DFT results

marrite (AgPbAsS3), (001) face, 7.2-Å-thick slab by r²SCAN → calculated band gap E_g 1.63 eV
Fe(H2PO4)3 (R-3c, no. 167) by HSE → calculated band gap E_g 4.39 eV